First-principles data

Crystal	Symmetry	Functional	Bulk modulus [GPa]	experiment
MgAlC	R-3m	r2SCAN+rVV10	101	-
ZnPt3O6	No. 65	r2SCAN	221	-
Ba3P6O6N8	No. 147	r2SCAN	96	-
CaRu2SiC	No. 63	r2SCAN	168	-
Ca2SbAs2	No. 127	r2SCAN+rVV10	56	-
RbCrTe2	No. 166	r2SCAN+rVV10	38	-
Cu2ZrGa	No. 194	r2SCAN	141	-
Y5Ga2B8	No. 127	r2SCAN	120	-
greenockite (CdS)	-	r2SCAN	60	bulk modulus 62 GPa
Sc3Hf	No. 25	r2SCAN	67	-
KLaIn2Cl6	No. 146	r2SCAN	11	-
BaSrPdGa	No. 160	HSE06	18	-
Sc2Mg2Ir4B	No. 139	r2SCAN	162	-
VMnRu2	Fm-3m	r2SCAN	239	-
La4CoSn2	No. 11	r2SCAN	43	-
Lu2AsO2	No. 139	SevenNet-l3i5 (machine-learned potential)	72	-